We ran LDA on CrRh [Pmma] (at 6 GPa) and found that its DOS within ~0.2 eV of EF is 0.994 states/eV per atom and its ⟨vF⟩ is 3.542 10⁵ m/s.